Zn2(PO4)(OH) (P-1) / r2SCAN / hole mass (at 10° from [1−11]): 2.0 m_e / hole mass (at 18° from [011]): 3.9 m_e / hole mass (at 19° from [10−1]): 18 m_e
Ti-Cu compound Ti5Cu (Cmmm, no. 65) / PBEsol / lowest optical phonon at the zone centre (negative if imaginary): 48.95 cm⁻¹
La-Pt-Zn-Sn compound La2Pt3ZnSn4 (P-4m2, no. 115), under biaxial strain of +3% in the (001) plane / OFR2 / density of states within about 0.2 eV of the Fermi level: 0.456 states/eV per atom
Zr-Rh-Cu compound Zr4RhCu3 (R-3m, no. 166) / r2SCAN / unscreened plasma energy of free electrons: 3.48 eV / least unscreened plasma energy over polarisations: 3.15 eV / lowest plasmon: 13.81 eV / plasmonic quality −ε1/ε2 at 633 nm: 0.44 / sunlight absorbed by an opaque piece: 38 % / daylight through a 10 nm film: 35 %
Sc-Ir-Sn compound Sc2IrSn (P4/mmm, no. 123) / r2SCAN / absorption of a small sphere in water (400 to 700 nm): 12 μm²/μm³ / absorption of a small sphere in water (700 to 1350 nm): 4.8 μm²/μm³
Cs2TiTeS2 (Cmcm, no. 63) / r2SCAN+rVV10 / quadrupole coupling size (Ti): 23.7 MHz / highest NQR line (Ti): 5.04 MHz / field gradient Vzz (Te): 6.91 ×10²¹ V/m² / field gradient's asymmetry (Te): 0.53 / field gradient Vzz (S): 1.54 ×10²¹ V/m² / field gradient's asymmetry (S): 0.54
Hf-Fe-Ga compound HfFeGa5 (P4/mmm, no. 123) / r2SCAN / volume: 15.7 Å³ per atom
Ti-Ta-Al compound Ti9Ta4Al11 (Cmmm, no. 65) / r2SCAN / Curie Weiss temperature: 154 K
cadmium zinc selenide (CdZn3Se4) (P-4m2, no. 115) / r2SCAN and r2SCAN+rVV10 / electronic permittivity: 6.46 / ionic permittivity: 3.11 / refractive index: 2.54 / birefringence: 0.013 / reflectance below the gap: 0.189 / electronic polarisability: 29.3 Å³ per formula unit
Ag2ZnGeTe4 (I-42m, no. 121) / PBEsol / density of states within about 0.2 eV of the Fermi level: 0.133 states/eV per atom / shear modulus (Hill average): 15.52 GPa / Young's modulus (Hill average): 42.11 GPa / elastic constant C11: 60.71 GPa / elastic constant C12: 40.88 GPa / elastic constant C13: 43.22 GPa
lithium nickel chloride (LiNi3Cl8) (C2/m, no. 12) / r2SCAN+U+rVV10 / formation energy: -1.07 eV per atom
Be4BC (P4/mmm, no. 123) / isotropic Eliashberg theory in PBEsol / superconducting temperature by isotropic Eliashberg theory: 0.7 K
ordered Ba0.75Ca0.25Te (Cmmm, no. 65) / r2SCAN+rVV10 / bulk modulus: 34 GPa
CuPd(110) on rhombohedral trifluoride-structured AlF3(01−12) / r2SCAN+rVV10 with HSE06 band edges / electron barrier: 2.21 eV
barium strontium oxide (Ba3Sr4O7) (C2/m, no. 12) / G0W0 with the Bethe-Salpeter equation (from r2SCAN) / calculated optical gap by G0W0 and the Bethe-Salpeter equation: 4.26 eV / energy of the lowest direct exciton by G0W0 and the Bethe-Salpeter equation: 4.27 eV / calculated binding energy of the exciton that the optical gap counts: 0.51 eV
TiV5Cr6 (Immm) / r2SCAN / density: 6.43 g/cm³